DFT results

Ta5Pt (space group C2/m), +0.75% biaxial strain in the (100) plane; r²SCAN; longest distance from Ta to its first shell of neighbours 3.397 Å; strain normal to the (100) plane -0.838 %
TaPCl (space group Cm), (001) biaxial strain, ε = +1%; r2SCAN+D3(BJ); longest distance from Ta to its first shell of neighbours 2.692 Å; strain normal to the (001) plane -0.889 %